[mBJ] antifluorite dimagnesium germanide (space group #225), at 1.5 GPa: computed minimum vertical band gap = 1.840 eV [expt.: Mg2Ge (fluorite, Fm-3m) at ambient pressure: smallest direct gap = 1.6 eV (Γ15 to Γ1 transition, from optical spectra)]
[r2SCAN] intermetallic RuPtAgAl (space group #216): wavenumber of the lowest-lying optical phonon at the Brillouin zone centre (negative if imaginary) = 139.4 cm-1, electron-phonon interaction constant lambda = 0.432, electronic MFP λe (T = 300 K) = 4.437 nm
[r2SCAN] intermetallic NaPdAg (space group #216): volume = 21.4 Å³ per atom
[r2SCAN] intermetallic W2Al3 (space group #139): resistivity–mean free path product in the basal plane = 12.06 10⁻¹⁶ Ω m², ρλ figure of merit for c-axis transport = 17.43 10⁻¹⁶ Ω m², polycrystalline Poisson's ratio ν (Hill average) = 0.309